r2SCAN+rVV10 predicts that Au2 Bi1 Sn1 (Pmmn, No. 59) has a K_0 of 93 GPa.
DFT (r2SCAN) predicts that a neutral N monovacancy (site 2 of 8) in Ge3 In2 N8 Zn3 (Pm, No. 6) (32-atom cell, chemical potentials of the pure elements) has a defect formation enthalpy ΔH_f of 3.02 eV.
MACE-MPA-0 (machine-learned potential) gives Cr1 Rh2 (Cm, No. 8) a volume per atom of 13.5 Å3/atom.
r2SCAN+rVV10 gives Bi5 In5 Sn2 (C2/m, No. 12) a worst-axis resistivity scaling figure of merit ρ_0 × λ of 15.4 ×10⁻¹⁶ Ω m².
DFT-PBEsol predicts that sodium dititanate (C2/m, No. 12) has a min. optical phonon freq. at Γ (imag. as negative) of -61.02 cm-1, a mean high-frequency relative permittivity of 3.688 and a long-wavelength refractive index n_∞ averaged over polarisation directions of 1.920.
r2SCAN+rVV10 with HSE06 band edges gives a Se monovacancy in Ge1 K2 Se3 (P-1, No. 2) (Wyckoff position 2i (0.37, 0.81, 0.92)) (remark: further charges may be stable) a ZPL of the conduction-band-to-defect transition (initial charge state +1) of 2.01 eV, a reorganisation energy λ for electron capture by a centre of charge +1 of 0.76 eV, a mean phonon energy E_ph for capture of an electron by the +1 charge state of 24 meV, a S (Huang–Rhys, lower bound) for e⁻ capture at q = +1 of 31.7, a configuration-coordinate crossing-point barrier for electron capture by the +1 charge state of 0.51 eV and an E_em (radiative e⁻ capture, initial charge +1) of 1.25 eV.
HSEsol predicts that fluorite-type PtIn2 (shear strain of +1.5% between the [110] and [001] directions) has a min. optical phonon freq. at Γ (imag. as negative) of 141.2 cm-1.
r2SCAN+rVV10 gives Ba2AuAs (Fm-3m) (at 300 K) a phonon thermal conductivity (κ_ph) of 1.0 W/(m·K), a lattice thermal conductivity κ_l in the absence of isotopic disorder of 1.0 W/(m·K), a κ_lat (grain size 100 nm) of 0.86 W/(m·K), a lattice thermal diffusivity of 0.76 mm²/s, a C_V per unit volume of 1.32 MJ/(m³ K) and a heat-capacity-weighted anharmonic phonon linewidth as a percentage of frequency of 3.8.